| formula | symmetry | system | functional | result |
|---|---|---|---|---|
| monoclinic CdCu2Ge3S8 | P2, No. 3 | vacancy on the S sublattice | the study of a defect in HSE06 (on r2SCAN's structures) | HSE06 acceptor ionisation energy of the defect, measured from the top of the valence band 1.06 eV; HSE06-calculated depth of the deepest anion vacancy defect level, measured from the nearer of the VBM and CBM 0.98 eV |
| CaTa4O11 | P6322 | W on Ta's site | the study of a defect in HSE06 (on r2SCAN's structures) | HSE06 acceptor ionisation energy of the defect, measured from the top of the valence band 4.19 eV; deepest defect level from the nearest band edge (HSE06) 1.36 eV; EC − ED of the dopant (HSE06) 1.36 eV |
| cubic SnBi12O20 | I23, No. 197 | substitutional F on the O site | the study of a defect in HSE06 (with r2SCAN's lattice and size correction) | HSE06 acceptor ionisation energy of the defect, measured from the top of the valence band 2.70 eV; deepest defect level from the nearest band edge (HSE06) 0.92 eV; EC − ED of the dopant (HSE06) 0.92 eV |